Simulation summary

crystal  symmetry  system  method  remark  result  experiment
HfZrO4 (HZO)  Pc, no. 7  F_O-V_O associate, chemically ordered alloy  r²SCAN  -  pair binding energy (F_O• + V_O•• → (F_O–V_O)•••, energy cost of separating the pair) -0.25 eV; pair binding energy (F_O• + V_O• → (F_O–V_O)••, energy cost of separating the pair) -0.13 eV; pair binding energy (F_O• + V_O× → (F_O–V_O)•, energy cost of separating the pair) 0.04 eV; pair binding energy (F_O• + V_O′ → (F_O–V_O)×, energy cost of separating the pair) 0.22 eV; pair binding energy (F_O′ + V_O′′ → (F_O–V_O)′′′, energy cost of separating the pair) 0.78 eV  -
Y3Co4Ge4  I-43m, no. 217  -  r²SCAN  -  net spin moment 0.00 μ_B/atom  -
Rb4Pa3PuS12  Im-3m, no. 229  -  r²SCAN+rVV10  -  electron DOS mass mde 13 m_e; Nc at 300 K 1.2e+21 cm^-3; energy of the next same-spin conduction band above the lowest conduction band 0.00 eV; effective hole mass 0.73 m_e; mdh* 3.3 m_e; Nv at 300 K 1.5e+20 cm^-3  -
Sr2STe  P4/nmm  -  r²SCAN  -  ε∞ (isotropic average) 4.826; orientationally averaged refractive index in the long-wavelength limit 2.197  -
B4P2NSb  P-4m2, no. 115  -  rev-vdW-DF2  without LO-TO splitting  highest phonon wavenumber at q = 0 (without LO–TO splitting) 818 cm^-1  -
TiAuGa2(111) slab  P4/mmm, no. 123  outermost layer TiAuGa2, subsurface TiAuGa2  r²SCAN  -  WF 4.43 eV  -
In3GaF6  Fm-3m  -  r²SCAN with spin–orbit coupling  -  hole-band spin splitting 0.00 meV; k-linear spin-splitting coefficient of the valence band 0.00 eV Å; conduction band spin-splitting energy 0.00 meV; coefficient α of the linear-in-k spin splitting in the conduction band 0.00 eV Å  -
Na2Ni2TiS4  C2/m, no. 12  -  r²SCAN  -  molecular-field ordering temperature 380 K; energy span of the magnon dispersion 511 meV  -
PrP  Fm-3m  electrons  HSE06  -  peak thermoelectric power factor per relaxation time at 300 K 3.1 ×10¹⁰ W/(m K² s); peak thermoelectric power factor per relaxation time at 600 K 12 ×10¹⁰ W/(m K² s); peak thermoelectric power factor per relaxation time at 900 K 24 ×10¹⁰ W/(m K² s)  -
Nb2V2C3N  R-3m, no. 166  -  r²SCAN  -  electronic DOS in a window of about ±0.2 eV centered on the Fermi energy 0.383 states/eV per atom; G_VRH 187.2 GPa; Hill-averaged Young's modulus 467.2 GPa; C11 560.1 GPa; C12 169.7 GPa; C13 193.2 GPa  -
Ni3Al13  R3c, no. 161  -  r²SCAN  -  ρ 3.72 g/cm3; decomposition energy ΔEd (compound minus competing phases) 94 meV per atom; cohesion energy 4.01 eV per atom; electronic density of states at the Fermi level N(EF) 0.38 per eV per atom  -
B1 sodium fluoride  -  -  HSEsol  of the electrons alone, at long wavelengths  RI 1.34; birefringence magnitude 0.000  refractive index = 1.326 (single crystal, visible)
Li3Ag3PbBr8  R-3m, no. 166  -  HSE06  -  theoretical Eg^dir 3.82 eV  -
Sc2S3  C2/m  -1.5% uniaxial strain along [010]  GGA-PBEsol  doubtful  ε∞ (isotropic average) 8.573; orientationally averaged refractive index in the long-wavelength limit 2.928  -
Lu4SeS3  Pm-3m, no. 221  -  LDA  -  electronic DOS in a window of about ±0.4 eV centered on the Fermi energy 0.410 states/eV per atom  -
Ba3Fe2InO8  P-3m1, no. 164  -  r²SCAN+U  -  Bader partial charge averaged over Ba sites 1.60 e; Bader partial charge averaged over Fe sites 1.76 e; Bader partial charge averaged over In sites 1.96 e; Bader partial charge averaged over O sites -1.28 e  -
half-Heusler MgCuBi(111) slab  F-43m, no. 216  outermost layer half a layer of Mg, subsurface Bi  r²SCAN  -  WF 3.27 eV  -
Rb2PbRh3F12  R-3m  -  r²SCAN  -  size of the spin moment per rhodium atom with spin-orbit interaction included 0.25 μB; spin contribution to the total magnetic moment with SOC 1.01 μB per formula unit  -
Au3Ga2Bi2  C2/m  -  r²SCAN  -  K0 58 GPa  -
zinc-blende gallium phosphide  -  V_Ga-V_P associate  HSE06  v_Ga can rearrange into a lower defect; v_P can rearrange into a lower defect  pair binding energy (Fermi energy at the valence band edge, energy cost of separating the pair) 1.94 eV; pair binding energy (Fermi energy at mid-gap, energy cost of separating the pair) 2.34 eV; pair binding energy (neutral pair from neutral constituents, energy cost of separating the pair) 3.18 eV  -
Ba3MgRhO6  R-3c, no. 167  -  r²SCAN shifted to the HSE06 gap  -  photon energy at which the direct absorption coefficient reaches 10 μm⁻¹ 1.83 eV; ideal solar cell efficiency η (thickness L = 0.5 μm, direct absorption) 19.2 %  -
CuAgGa2O4  P2/m  -  HSE06  -  theoretical band gap 2.07 eV  -
MoCoSi  Pnma, no. 62  -  GGA-PBEsol  -  V/N 12.3 Å³/atom  -
CaMg2WN4  Pmn21, no. 31  p-type conduction  r²SCAN with spin–orbit coupling  -  S (900 K, doping 1e+18 cm⁻³) 871 uV/K; S (900 K, doping 1e+19 cm⁻³) 673 uV/K; S (900 K, doping 1e+20 cm⁻³) 475 uV/K; S (900 K, doping 1e+21 cm⁻³) 276 uV/K  -